r²SCAN predicts that AuYSr$_2$O$_6$ (space group No. 225) (remark: doubtful: two programs disagree under PBEsol) has a static k value of 43.8.
r²SCAN predicts that BiNaO$_2$ (space group No. 15) has a static k value of 17.8.
GGA-PBEsol gives Ba$_2$SeH$_2$ (space group No. 164) (8 GPa) a static k value of 9.5.
r²SCANh predicts that SrGa2O4 (space group P63) has a static k value of 11.3. Experiment gives SrGa2O4 (P21/c) a static permittivity of 9.2 (ceramic, microwave frequency, sintered at 1275 C).
r²SCAN gives strontium germanate (SrGeO$_3$) (space group No. 15) a static k value of 9.7. In experiments on SrGeO3 (perovskite, Pm-3m), the static permittivity is 100 (approximate, powdered compact, capacitance at 100 kHz, decompressed high-pressure phase, far-IR reflectivity and capacitance).
r²SCAN gives ordered AgAlSTe$_{0.5}$Se$_{0.5}$ (space group No. 1) a static k value of 8.6.
r²SCAN+U and HSE06 gives CaMn$_2$O$_{10}$P$_2$ (space group No. 70) a static k value of 23.0.
r²SCAN gives GaHo$_3$O$_6$ (space group No. 36) a static k value of 13.2.